Simulation summary

HSE predicts that K<sub>3</sub>SmAc<sub>2</sub>Te<sub>6</sub> (space group C2/m) (remark: 4f levels left out) has a calculated minimum direct band gap of 2.42 eV, a calculated fundamental gap including spin–orbit effects of 2.00 eV and a calculated smallest direct gap including spin–orbit coupling (SOC) of 2.15 eV. r²SCAN predicts that HfCu<sub>2</sub>P<sub>2</sub> (space group P-3m1) has a ρ<sub>a</sub>(300 K) of 29 μΩ·cm and a resistivity ρ<sub>c</sub> at T = 300 K of 19 μΩ·cm. r²SCAN predicts that Ta<sub>2</sub>Ni<sub>3</sub>S<sub>8</sub> (space group Pbam) (at 300 K) has a cubic anharmonic force as a percentage of the harmonic force at classical thermal displacements of 15, a percentage contribution of four-phonon processes to the scattering of heat-carrying phonons of 3 and a percent of lattice heat conduction due to interband phonon tunneling of 1. GGA-PBEsol gives YGaCO (space group R-3m) a lowest zone-centre optic mode frequency (negative when imaginary) of 88.10 1/cm, an ε<sub>∞</sub> (isotropic average) of 8.350, an orientationally averaged refractive index in the long-wavelength limit of 2.890 and a signed birefringence (n<sub>ε</sub> − n<sub>ω</sub>) of -0.468.